Calculated properties

Mg3Zn2O5 (C2/m) by SevenNet-l3i5 (machine-learned potential) -> cell volume 197.3 Å³, number of formula units Z 2